DFT results

NiAs-type TiAs (101̄0) by PBEsol -> electron work function 4.63 eV
tetragonal MnFe₄SiB₂ (0 0 1) (space group #140), Si termination above 2 Fe by r²SCAN -> electron work function 4.86 eV
orthorhombic MgCrB₄ (0 1 0) (space group #55) by PBEsol -> electron work function 4.79 eV
orthorhombic Y₂AlS (0 1 0) (space group #63) by r²SCAN -> electron work function 2.89 eV
orthorhombic PrPd₂Ga (1 0 0) (space group #62) by r²SCAN -> electron work function 2.69 eV
Cu2HgSnTeS3 (space group Cm), (110) surface, ending in half a plane of Te over Cu by r²SCAN -> electron work function 5.42 eV
CoNi5 (space group P4/mmm), (101) surface, 4.8 Å film by r²SCAN -> electron work function 4.46 eV
Sr2CaAg2Al7 (space group R-3m), (10-11) surface, ending in Al over Sr by r²SCAN -> electron work function 2.93 eV
tetragonal YPt₂Cu₂ (1 0 0) (space group #139), 5.6 Å thick layer by HSE06 (remark: doubtful) -> electron work function 3.77 eV
monoclinic Fe₅CoGe₆ (0 1 0) (space group #10), a half-occupied layer of Ge termination above Fe₅CoGe₂ by r²SCAN -> electron work function 4.94 eV
YPt5Al2 (space group I4/mmm), (103) surface, ending in Pt over Pt and Al by r²SCAN -> electron work function 4.70 eV
tetragonal Ta₂WB₂ (1 1 1) (space group #127) by r²SCAN -> electron work function 4.64 eV
orthorhombic YAl (0 0 1) (space group #63), 6.6 Å thick layer by rev-vdW-DF2 -> electron work function 3.66 eV
rhombohedral SrPdGa₂ (112̄0) (space group #166), 10.8 Å thick layer by r²SCAN -> electron work function 3.68 eV
hexagonal Laves phase MoBe₂ (101̄1), a half-occupied layer of Mo termination above 2 Be by r²SCAN -> electron work function 4.33 eV
hexagonal CaGa₂ (0001) (space group #194), Ga termination above Ga by r²SCAN -> electron work function 3.92 eV
monoclinic Y₆As₅Bi (0 1 0) (space group #12), 18.6 Å thick layer by HSE06 -> electron work function 3.76 eV
SrNiO3 (space group Pm-3m), (221) surface by r²SCAN -> electron work function 5.22 eV
monoclinic HfZrO (1 0 2̄) (space group #14) by r²SCAN -> electron work function 3.61 eV
hexagonal Mg₂Pd (112̄2) (space group #180) by r²SCAN -> electron work function 3.67 eV
ThCr2Si2-type SrCo2Si2 (space group I4/mmm), (101) surface, ending in Si over Co by r²SCAN -> electron work function 4.32 eV
triclinic Cr₆O₁₁ (0 1 1̄) (space group #2) by r²SCAN -> electron work function 5.56 eV
orthorhombic La₃Pd₂Au₃ (1 1 0) (space group #63), 7.7 Å thick layer by r²SCAN -> electron work function 3.08 eV
Ta4Ru5Zn (space group P4/mmm), (110) surface, 4.5 Å film by r2SCAN+SOC -> electron work function 4.58 eV
C15 ScIr₂ (1 0 0), a half-occupied layer of Ir termination above Sc by r²SCAN -> electron work function 4.40 eV
CaCo2GeSi (space group I4mm), (101) surface, ending in Co over Ge by r²SCAN -> electron work function 4.90 eV
tetragonal Zr₂AuSb₃ (1 1 1) (space group #115) by r²SCAN -> electron work function 4.45 eV
tetragonal Ni₇Si (1 1 2) (space group #123) by r²SCAN -> electron work function 4.56 eV
hexagonal MnRu₃ (101̄3) (space group #194) by r²SCAN -> electron work function 4.39 eV
orthorhombic SrMg₅In₂ (0 1 0) (space group #71), 8.7 Å thick layer by PBEsol -> electron work function 3.40 eV
cubic Ba₂IrPtZn₆ (1 1 1) (space group #225), BaZn₃ termination above Ir by r²SCAN -> electron work function 2.43 eV
CuAsTe (space group Pbcn), (100) surface by r²SCAN -> electron work function 4.37 eV